{"compound": "YNiSb", "space_group": "P6₃/mmc, hexagonal", "system": "fixed YNiAs cell", "method": "DFT (PBEsol)", "minimum optical phonon frequency ω_min at the Γ point (imaginary modes negative) [cm-1]": -101.5}